Computed values

rhombohedral potassium hexafluoroarsenate(V) (R3̄), mobile electrons
functional: r2SCAN+SOC
S (900 K, doping 1e+18 cm⁻³): -625 uV/K
S (900 K, doping 1e+19 cm⁻³): -427 uV/K
S (900 K, doping 1e+20 cm⁻³): -235 uV/K
S (900 K, doping 1e+21 cm⁻³): -80 uV/K

cubic DyCu₄In (F4̄3m), holes
functional: r2SCAN+SOC
remark: The undoped crystal's own electrons and holes change the coefficient by 10 μV/K or more up to 10²¹ per cm³ at 300 K, up to 10²¹ at 600 K and up to 10²¹ at 900 K, and the second set's often at heavier doping and lower temperature too. Those values hang on the overlap, and on giving electrons and holes the same relaxation time. r2SCAN can close a real gap. In the DFT code and without spin-orbit coupling, HSE06 gives these bands no gap
S (900 K, doping 1e+18 cm⁻³): 10 uV/K
S (900 K, doping 1e+19 cm⁻³): 12 uV/K
S (900 K, doping 1e+20 cm⁻³): 34 uV/K
S (900 K, doping 1e+21 cm⁻³): 117 uV/K

trigonal LiCaGaF₆ (P3̄1c), mobile electrons
functional: r2SCAN+SOC
S (900 K, doping 1e+18 cm⁻³): -575 uV/K
S (900 K, doping 1e+19 cm⁻³): -378 uV/K
S (900 K, doping 1e+20 cm⁻³): -192 uV/K

orthorhombic CdSnSbP (I2₁2₁2₁), holes
functional: r2SCAN+SOC
remark: The undoped crystal's own electrons and holes change the coefficient by 10 μV/K or more up to 10¹⁸ per cm³ at 300 K, up to 10¹⁹ at 600 K and up to 10²⁰ at 900 K, and the second set's often at heavier doping and lower temperature too. Those values, of which some even have their sign reversed, hang on the gap, and on giving electrons and holes the same relaxation time. r2SCAN usually makes a gap too narrow. HSE06 gives these bands a gap of 0.28 eV
S (900 K, doping 1e+18 cm⁻³): -61 uV/K
S (900 K, doping 1e+19 cm⁻³): 50 uV/K
S (900 K, doping 1e+20 cm⁻³): 211 uV/K
S (900 K, doping 1e+21 cm⁻³): 105 uV/K